Within r2SCAN meta-GGA, InLa5Pt2 (I4/mcm) is found to have an elastic stiffness C11 of 66.9 GPa, an elastic stiffness C12 of 55.6 GPa, an elastic stiffness C13 of 35.8 GPa, an elastic stiffness C33 of 58.3 GPa, an elastic stiffness C44 of 15.5 GPa and an elastic stiffness C66 of 16.3 GPa. Al2BaGeO6 (C2/c) was studied in r2SCAN meta-GGA, where its elastic stiffness C11 equals 31.1 GPa, its elastic stiffness C12 equals 38.9 GPa, its elastic stiffness C13 equals 48.8 GPa, its elastic stiffness C22 equals 125 GPa, its elastic stiffness C23 equals 62.3 GPa and its elastic stiffness C33 equals 227 GPa. Within r2SCAN meta-GGA, RhSb2Ti6 (P-62m) is found to have an elastic stiffness C11 of 225 GPa, an elastic stiffness C12 of 109 GPa, an elastic stiffness C13 of 87.9 GPa, an elastic stiffness C33 of 186 GPa and an elastic stiffness C44 of 81.0 GPa. B4La2Ni5 (C2/m) was studied in r2SCAN meta-GGA, where its elastic stiffness C11 equals 284 GPa, its elastic stiffness C12 equals 110 GPa, its elastic stiffness C13 equals 89.4 GPa, its elastic stiffness C22 equals 220 GPa, its elastic stiffness C23 equals 91.3 GPa and its elastic stiffness C33 equals 244 GPa. Within r2SCAN meta-GGA, ordered ZnGa0.5Al0.5 (Pmma) is found to have an elastic stiffness C44 of 16.9 GPa, an elastic stiffness C55 of 27.0 GPa and an elastic stiffness C66 of 19.6 GPa. K2TiS3 (C2/c) was studied in r2SCAN+rVV10, where its elastic stiffness C46 equals -0.5 GPa. Sc2Cu2Zn (Immm) was studied in r2SCAN meta-GGA, where its elastic stiffness C11 equals 141 GPa, its elastic stiffness C12 equals 87.0 GPa, its elastic stiffness C13 equals 80.5 GPa, its elastic stiffness C22 equals 128 GPa, its elastic stiffness C23 equals 78.9 GPa and its elastic stiffness C33 equals 118 GPa. Within r2SCAN+rVV10, YZrTe4 (P2/m) is found to have an elastic stiffness C44 of 21.5 GPa, an elastic stiffness C55 of 7.8 GPa, an elastic stiffness C66 of 8.0 GPa, an elastic stiffness C15 of -0.5 GPa, an elastic stiffness C25 of -3.4 GPa and an elastic stiffness C35 of 2.5 GPa. Ca2LaScSe4 (P2/m) was studied in r2SCAN+rVV10, where its elastic stiffness C11 equals 118 GPa, its elastic stiffness C12 equals 33.8 GPa, its elastic stiffness C13 equals 47.6 GPa, its elastic stiffness C22 equals 116 GPa, its elastic stiffness C23 equals 47.2 GPa and its elastic stiffness C33 equals 102 GPa. La4MgMo2O12 (P-1) was studied in r2SCAN+U, where its elastic stiffness C44 equals 70.0 GPa, its elastic stiffness C55 equals 55.4 GPa, its elastic stiffness C66 equals 54.8 GPa, its elastic stiffness C14 equals 8.5 GPa, its elastic stiffness C15 equals 3.0 GPa and its elastic stiffness C16 equals 4.5 GPa. Within r2SCAN meta-GGA, La2Mg4PtRh (Amm2) is found to have an elastic stiffness C11 of 81.0 GPa, an elastic stiffness C12 of 58.3 GPa, an elastic stiffness C13 of 37.6 GPa, an elastic stiffness C22 of 72.7 GPa, an elastic stiffness C23 of 43.5 GPa and an elastic stiffness C33 of 114 GPa. Within r2SCAN+rVV10, BF3H2O (P21/c) is found to have an elastic stiffness C46 of 1.0 GPa. Within r2SCAN meta-GGA, RhS4V2 (C2/m) is found to have an elastic stiffness C44 of 66.4 GPa, an elastic stiffness C55 of 62.8 GPa, an elastic stiffness C66 of 57.4 GPa, an elastic stiffness C15 of -11.2 GPa, an elastic stiffness C25 of 8.7 GPa and an elastic stiffness C35 of 20.3 GPa. SrMg5Cu2 (Immm) was studied in r2SCAN meta-GGA, where its elastic stiffness C44 equals 15.8 GPa, its elastic stiffness C55 equals 30.1 GPa and its elastic stiffness C66 equals 34.2 GPa. Within r2SCAN meta-GGA, RhTi6Zn5 (Immm) is found to have an elastic stiffness C11 of 222 GPa, an elastic stiffness C12 of 116 GPa, an elastic stiffness C13 of 46.2 GPa, an elastic stiffness C22 of 141 GPa, an elastic stiffness C23 of 111 GPa and an elastic stiffness C33 of 229 GPa. Within r2SCAN meta-GGA, O15Pb5TiZr4 (Cm) is found to have an elastic stiffness C46 of 10.9 GPa. Within r2SCAN meta-GGA, MgP2Si (Pna21) is found to have an elastic stiffness C11 of 125 GPa, an elastic stiffness C12 of 65.1 GPa, an elastic stiffness C13 of 37.7 GPa, an elastic stiffness C22 of 130 GPa, an elastic stiffness C23 of 53.6 GPa and an elastic stiffness C33 of 142 GPa. Within r2SCAN meta-GGA, BiAlV2O8 (P-3m1) is found to have an elastic stiffness C11 of 184 GPa, an elastic stiffness C12 of 98.8 GPa, an elastic stiffness C13 of 76.2 GPa, an elastic stiffness C33 of 192 GPa, an elastic stiffness C44 of 31.3 GPa and an elastic stiffness C14 of 7.9 GPa. Within r2SCAN meta-GGA, ScRuPdGa (F-43m) is found to have an elastic stiffness C11 of 254 GPa, an elastic stiffness C12 of 125 GPa and an elastic stiffness C44 of 84.3 GPa. AlNbPdPt (P4mm) was studied in r2SCAN meta-GGA, where its elastic stiffness C11 equals 299 GPa, its elastic stiffness C12 equals 138 GPa, its elastic stiffness C13 equals 179 GPa, its elastic stiffness C33 equals 278 GPa, its elastic stiffness C44 equals 124 GPa and its elastic stiffness C66 equals 67.7 GPa. Within r2SCAN meta-GGA, IrRhV2 (Cmmm) is found to have an elastic stiffness C11 of 412 GPa, an elastic stiffness C12 of 199 GPa, an elastic stiffness C13 of 201 GPa, an elastic stiffness C22 of 352 GPa, an elastic stiffness C23 of 188 GPa and an elastic stiffness C33 of 339 GPa. Within r2SCAN+U, MgV2O2(BO3) (Pbam) is found to have an elastic stiffness C44 of 50.9 GPa, an elastic stiffness C55 of 76.0 GPa and an elastic stiffness C66 of 133 GPa. Within r2SCAN meta-GGA, Mo3NbW4 (Pmmm) is found to have an elastic stiffness C44 of 160 GPa, an elastic stiffness C55 of 114 GPa and an elastic stiffness C66 of 118 GPa. Within r2SCAN+rVV10, AuLaSnTe3 (P21/m) is found to have an elastic stiffness C46 of -1.1 GPa.